Simulation summary

Compound & Symmetry & System & Functional & Remark & Result \\
\hline
ZnNi$_{3}$La$_{4}$ & Pmm2 & - & r2SCAN & - & ρλ along the worst axis 26.3 ×10⁻¹⁶ Ω m² \\
MoPa$_{2}$ & I4/mmm & - & r2SCAN & - & magnetic moment per atom 0.00 Bohr magnetons per atom \\
InNbF6 & Fm-3m & (110) surface, ending in 2 F over InNbF2, from the bulk band edges & r2SCAN & - & surface ionisation energy 7.47 eV \\
ThO$_{2}$(111)/Pt(001) interface & - & - & r²SCAN+rVV10 & this method failed a lab check: a work of adhesion's change between two substrates & work of separation W$_{sep}$ 1.49 J m-2; interfacial work of adhesion (bounded above by 2γ of the metal) 1.49 J m-2; contact angle 114 degrees \\
PbBiO2I & Cmcm & - & r²SCAN shifted to the HSE06 gap & - & refractive index along the a axis at 589 nm 2.63; RI at 589 nm (along b) 2.50; index of refraction for c-polarized light (589 nm) 2.64 \\
Hg2P2O7·2H2O & P-1 & holes & r²SCAN + spin-orbit coupling & The holes are so heavy that they may hop rather than move in bands, which the calculation assumes & (PF/τ)_max (300 K) 6.5 ×10¹⁰ W/(m K² s); (PF/τ)_max (600 K) 6.3 ×10¹⁰ W/(m K² s); (PF/τ)_max (900 K) 6.1 ×10¹⁰ W/(m K² s) \\
Mg5Bi & Pmmn & - & r2SCAN & - & hyperbolic bandwidth 0.00 eV; average interband dielectric loss factor ε″ over the 800–2500 nm band 71 \\
Cu$_{2}$MgSnSe$_{4}$ (copper magnesium tin selenide) & I$\bar{4}$ & electron carriers & HSE06 + spin-orbit coupling & - & (PF/τ)_max (300 K) 3.7 ×10¹⁰ W/(m K² s); (PF/τ)_max (600 K) 12 ×10¹⁰ W/(m K² s); (PF/τ)_max (900 K) 22 ×10¹⁰ W/(m K² s) \\
HfPb$_{6}$O$_{8}$ & Fm$\bar{3}$m & - & PBEsol & - & longitudinal sound speed in the polycrystalline material 3.991 km s⁻¹; transverse acoustic velocity v$_{T}$ in polycrystalline form 2.133 km s⁻¹; θ$_{D}$^el 272.1 K \\
Ni2CrO2(BO3) & Pbam & - & r²SCAN+U & - & avg. Bader charge (Ni) 1.35 e; avg. Bader charge (Cr) 1.87 e; avg. Bader charge (B) 2.41 e; avg. Bader charge (O) -1.39 e \\
Y2Ni3P4 & P-4m2 & - & r2SCAN & - & ρλ along the worst axis 29.9 ×10⁻¹⁶ Ω m² \\
Tl$_{2}$Na$_{3}$KI$_{6}$ & C2/m & - & r²SCAN+rVV10 & - & electric field gradient (EFG) V$_{zz}$ at potassium nuclei -0.54 ×10²¹ V/m²; potassium electric field gradient (EFG) asymmetry parameter 0.04; modulus of the potassium nuclear quadrupole coupling e²Qq/h 0.790 MHz; maximum potassium nuclear quadrupole resonance (NQR) frequency 0.395 MHz; electric field gradient (EFG) V$_{zz}$ at thallium nuclei -2.87 ×10²¹ V/m²; thallium electric field gradient (EFG) asymmetry parameter 0.07 \\
CoCu$_{2}$YBa$_{2}$O$_{7}$(011) & Pmmm & outermost layer half a layer of Ba, subsurface CuO and, on the other side, outermost layer half a layer of Ba, subsurface O & r2SCAN & - & mean surface energy γ 0.97 J m-2; average of the principal surface stresses (mean of both faces, tension positive) 1.5 N/m \\
SnCuLa$_{3}$Se$_{7}$ & P6$_{3}$ & uniaxially strained by -4.5% along [11$\bar{2}$0] & RS-DDH & - & theoretical minimum vertical band gap 1.981 eV \\
MgGa2SnAs4 & I-42m & at 300 K & r²SCAN+rVV10 & - & cutoff frequency for 50% of the phonon heat transport 42 cm⁻¹; cutoff frequency for 90% of the phonon heat transport 104 cm⁻¹ \\
GaNbTaC & P$\bar{6}$m2 & - & r2SCAN & - & D(E$_{F}$) with spin-orbit interaction 0.41 per eV per atom \\